{"formula": "MgYCuAsP", "sg": "Cm", "xc": "HSE12+SOC", "unit cell volume [Å³]": 397.4, "number of atoms in the cell": 20}
{"formula": "Ca3V2O8", "sg": "C2/m", "xc": "DFT-HSE06", "volume of the unit cell [Å³]": 340.6, "number of formula units Z": 2}
{"formula": "ordered Ta0.2Nb0.8W", "sg": "P4/mmm, no. 123", "xc": "optPBE-vdW", "cell volume [Å³]": 171.0, "number of atoms in the cell": 10, "volume per atom [Å³]": 17.10}
{"formula": "HgZn4Se4Te", "sg": "Cm, no. 8", "xc": "DFT-r2SCAN", "cell volume V [Å³]": 498.1, "number of formula units Z": 2}
{"formula": "OsGaAl2", "sg": "P42/mnm", "xc": "DFT-PBE", "unit cell volume (Z = 4) [Å³]": 288.8}
{"formula": "BeMn2O3", "sg": "Imm2, no. 44", "xc": "PET-OMat-S (machine-learned potential)", "remark": "not the ground state", "unit-cell volume [Å³]": 136.6, "number of atoms in the cell": 12}
{"formula": "NpCl4", "sg": "I41/amd", "xc": "r²SCAN+rVV10", "unit cell volume [Å³]": 511.4, "number of formula units Z": 4}
{"formula": "CsKZn2As2", "sg": "P-3m1", "xc": "PET-OMat-S (machine-learned potential)", "unit cell volume [Å³]": 177.9, "number of atoms in the cell": 6}
{"formula": "Ir4Mn3Al", "sg": "Im-3m, no. 229", "xc": "optB88-vdW", "cell volume [Å³]": 223.1, "number of formula units Z": 2}
{"formula": "MgGaAsO", "sg": "Pca21, no. 29", "xc": "optPBE-vdW", "cell volume [Å³]": 280.0, "number of formula units Z": 4}
{"formula": "CdHgS2", "sg": "P3m1, no. 156", "xc": "RPBE", "cell volume V [Å³]": 107.7, "number of formula units Z": 1, "volume per atom [Å³]": 26.92}
{"formula": "Lu3Cu3SeS5", "sg": "P31m, no. 157", "xc": "DFT-r2SCAN", "unit-cell volume [Å³]": 238.5, "number of formula units Z": 1}
{"formula": "Mn3PaO6", "sg": "P1, no. 1", "xc": "DFT-r2SCAN", "conventional cell volume (Z = 1) [Å³]": 121.8}
{"formula": "Ta2Nb2TiC5", "sg": "Cm, no. 8", "xc": "PET-OMAD-S (machine-learned potential)", "cell volume V (Z = 2) [Å³]": 215.6, "volume per atom [Å³]": 10.78}
{"formula": "NbB4", "sg": "Immm, no. 71", "xc": "N12", "conventional cell volume [Å³]": 89.63, "number of atoms in the cell": 10}
{"formula": "SrCaNI", "sg": "R-3m, no. 166", "xc": "PET-OMat-S (machine-learned potential)", "unit cell volume (hexagonal axes, 24 atoms) [Å³]": 606.2}
{"formula": "Ru4IrNiAl4", "sg": "P4mm, no. 99", "xc": "DFT-r2SCAN", "unit cell volume [Å³]": 130.8, "number of atoms in the cell": 10, "volume per atom [Å³]": 13.08}
{"formula": "La3Al15Si5O37", "sg": "Cc", "xc": "DFT-r2SCAN", "remark": "doubtful: the cell isn't fully relaxed", "cell volume V [Å³]": 2440, "number of formula units Z": 4}
{"formula": "rock-salt AgCl", "sg": "Fm-3m", "xc": "DFT-r2SCAN", "unit-cell volume [Å³]": 170.2, "number of atoms in the cell": 8, "volume per atom [Å³]": 21.28}
{"formula": "germanium nitride", "sg": "I-43d, no. 220", "xc": "DFT-PBEsol", "unit cell volume [Å³]": 316.1, "number of atoms in the cell": 28, "volume per atom [Å³]": 11.29}
{"formula": "Ba2MgPd2", "sg": "R-3m, no. 166", "xc": "r²SCAN+rVV10", "volume of the unit cell (hexagonal axes, Z = 3) [Å³]": 524.9}
{"formula": "CaAl2O(BO3)2", "sg": "R32, no. 155", "xc": "DFT-HSE06", "unit cell volume (hexagonal axes) [Å³]": 472.7, "number of atoms in the cell": 36, "volume per atom [Å³]": 13.13}
{"formula": "ordered Ga0.25Al0.75As0.25Sb0.75", "sg": "P3m1, no. 156", "xc": "PET-OMAD-S (machine-learned potential)", "cell volume (8 atoms) [Å³]": 220.2}
{"formula": "Al2AsP", "sg": "Pna21", "xc": "r²SCAN+rVV10", "unit cell volume [Å³]": 344.8, "number of atoms in the cell": 16, "volume per atom [Å³]": 21.55}
{"formula": "Ca2Ni3ZnP4", "sg": "P-4m2, no. 115", "xc": "DFT-r2SCAN", "unit cell volume (10 atoms) [Å³]": 149.6}
{"formula": "K4Cu4AlF15", "sg": "Pm", "xc": "DFT-r2SCAN", "volume of the unit cell (24 atoms) [Å³]": 318.0}
{"formula": "Ti2Co3Ge", "sg": "P63/mmc, no. 194", "xc": "DFT-PBEsol", "unit cell volume (12 atoms) [Å³]": 147.7}
{"formula": "CsCu2Se3", "sg": "Cmcm, no. 63", "xc": "DFT-r2SCAN", "unit cell volume (Z = 4) [Å³]": 643.2, "volume per atom [Å³]": 26.80}
{"formula": "Cs3RbAs4H4", "sg": "P1", "xc": "DFT-r2SCAN", "volume of the unit cell [Å³]": 347.0, "number of formula units Z": 1}
{"formula": "NdInO", "sg": "P4/nmm", "xc": "DFT-r2SCAN", "unit cell volume [Å³]": 137.7, "number of atoms in the cell": 6}
{"formula": "Ru3Se5F2", "sg": "Pca21, no. 29", "xc": "r²SCAN+rVV10", "volume of the conventional unit cell (Z = 8) [Å³]": 1354}
{"formula": "K3DyF6", "sg": "Fm-3m", "xc": "DFT-r2SCAN", "volume of the conventional unit cell [Å³]": 796.4, "number of formula units Z": 4, "volume per atom [Å³]": 19.91}